Mg₂Cd₂SSe₃ [P3m1]
functional: LDA
cell volume V: 202.1 Å³
number of formula units Z: 1
volume per atom: 25.27 Å³

PdSe2 [Pa-3]
functional: r²SCAN
cell volume: 243.4 Å³
number of atoms in the cell: 12

IrAsO₄ [I4₁md]
functional: GGA-PBEsol
volume of the unit cell (Z = 4): 249.1 Å³

AgAl7 [P-6m2]
functional: PET-OMat-S (machine-learned potential)
unit cell volume: 132.8 Å³
number of atoms in the cell: 8

HfMoO₅ [I4mm]
functional: CHGNet 0.3.0 (machine-learned potential)
volume of the unit cell: 271.8 Å³
number of formula units Z: 2

Ga₂SeTe₂ [R3m]
functional: rev-vdW-DF2
unit-cell volume (hexagonal axes): 767.3 Å³
number of atoms in the cell: 30

V₄CN₃ [Pmmm]
functional: GGA-PBEsol
unit cell volume (Z = 1): 68.17 Å³
volume per atom: 8.521 Å³

SiGe [R-3m]
functional: LDA
unit cell volume (hexagonal axes): 203.6 Å³
number of formula units Z: 6

IrRhZnSi [F4̄3m]
functional: HSE06
cell volume V (Z = 4): 206.3 Å³

Cr₂MoAu₁₂ [I4/m]
functional: PET-OMat-S (machine-learned potential)
cell volume V (30 atoms): 518.5 Å³

ScPtAu₂ [P4mm]
functional: r²SCAN
cell volume V (Z = 1): 70.28 Å³

Ag₂Ga₂SeTe₃ [C2]
functional: MACE-MPA-0 (machine-learned potential)
unit-cell volume: 483.2 Å³
number of formula units Z: 2

Ga₂Al₃P₂Sb₃ [R3m]
functional: PET-MAD-S 1.6 (machine-learned potential)
conventional cell volume (hexagonal axes): 764.0 Å³
number of formula units Z: 3

Fe6CoPd5 [P4/mmm]
functional: MACE-MPA-0 (machine-learned potential)
volume of the unit cell: 163.5 Å³
number of formula units Z: 1
volume per atom: 13.63 Å³

ZrPtNiPd₃ [R3m]
functional: GGA-PBEsol
unit-cell volume (hexagonal axes): 270.2 Å³
number of formula units Z: 3

SrRh₃Sn₂ [P6/mmm]
functional: r²SCAN
unit-cell volume: 122.2 Å³
number of formula units Z: 1

CuGeBiTe [R3m]
functional: SevenNet-0 (machine-learned potential)
unit-cell volume (hexagonal axes, 12 atoms): 357.7 Å³

stage-1 rubidium graphite
functional: r²SCAN
volume of the conventional unit cell (72 atoms): 961.2 Å³
volume per atom: 13.35 Å³

CdAgScTe₃ [P1]
functional: PET-OMat-S (machine-learned potential)
cell volume V (6 atoms): 211.2 Å³
volume per atom: 35.19 Å³

SnSi3Ge6 [Cm]
functional: r²SCAN
unit cell volume: 460.3 Å³
number of atoms in the cell: 20

Ti₃C₂N [Immm]
functional: r²SCAN
volume of the unit cell (12 atoms): 118.8 Å³

Rb₄Au₇Sn₂ [R3̄m]
functional: r²SCAN
volume of the conventional unit cell (hexagonal axes, Z = 3): 1189 Å³
volume per atom: 30.49 Å³

ordered Hf₀.₂₅Zr₀.₇₅Se₂ [Cmmm]
functional: r²SCAN
cell volume V (24 atoms): 565.3 Å³

Th₅Bi₃ [P6₃/mcm]
functional: GGA-PBEsol
conventional cell volume: 492.9 Å³
number of formula units Z: 2